At the r2SCAN level, BaLaBS₄ in P2₁/m shows an electron effective mass along the b axis of 0.83 m_0, an electron effective mass me* at 3° from c of 0.95 m_0 and an electron effective mass m* along a direction tilted 3° from the reciprocal axis a* of 1.9 m_0.